When TlPb2BiSe4 (R-3m) is calculated with HSE06+D3, the V/N is 28.4 Å³/atom.